r2SCAN predicts that Ga11CuCo4 (No. 10) has an elastic shear modulus of 65.1 GPa, a Young modulus of 164 GPa, a Poisson's ratio σ of 0.26, a density of 7.32 g/cm3, a K of 110 GPa and a universal anisotropy index (5G_V/G_R + K_V/K_R − 6) of 0.56.
r²SCAN+rVV10 with HSE06 band edges predicts that AgMg (110)/LaScO3 (100) has an n-type barrier height of 1.49 eV.